Computed values

PBE+D3 predicts that the (110) surface of stishovite (SiO2) (P42/mnm) (6.0 Å film) has a surface IP of 8.1 eV. Experiment gives SiO2 (amorphous) a surface ionisation energy of 9.4 eV.
DFT-HSE06 predicts that an ultrathin sheet of Bi3SbSeSTe4 (remark: doubtful) has an IP of 5.6 eV.
PBE0@PBE predicts that an ultrathin sheet of portlandite CaH2O2 (2 ML) has a surface IP of 6.6 eV.
PBE+D3(BJ) predicts that an ultrathin sheet of Bi2Te2Se (R-3m) (1 ML) has a surface IP of 5.4 eV.
rev-vdW-DF2 gives an ultrathin sheet of WSeTe (P6_3mc) (2 ML) (remark: doubtful) a surface IP of 5.5 eV.
DFT (LDA) gives wurtzite copper(I) chloride (11-20) (P6_3mc) (film 7.7 angstroms in thickness) a surface IP of 5.4 eV.
PBE+D3(BJ) gives a sheet of tetradymite-type Sb2SeTe2 (R-3m) (1 layer) a surface IP of 4.9 eV.
DFT-PBE predicts that cubic gallium arsenide (110) (film 14.2 angstroms in thickness) has a surface IP of 4.9 eV. In experiments on it, the surface ionisation energy is 5.56 eV (single crystal, (110) face, cleaved surface, photoelectric yield).
DFT-PBEsol gives an ultrathin sheet of BiSbSe3 an IP of 5.6 eV.
PBEsol+D3(BJ) gives ordered Mg0.25Zn0.75S0.5Se0.5 (11-20) (P3m1) (film 6.0 angstroms in thickness) a surface IP of 6.0 eV.
r2SCAN+rVV10 predicts that NaCl-type lutetium nitride (001) (film 11.9 angstroms in thickness) has a surface IP of 3.6 eV.
DFT-PBE gives an ultrathin sheet of SnCdSe2 (uniaxial ε = +1.5% along the shortest lattice translation) (remark: doubtful) an IP of 5.5 eV.